First-principles data

1. monoclinic Ge2 O8 Si1 Zr1 (#6): PBEsol unit cell volume (Z = 1) 118.1 Å³
2. Ti3Al (Pm-3n): PET-OMat-S (machine-learned potential) unit cell volume 134.2 Å³, number of formula units Z 2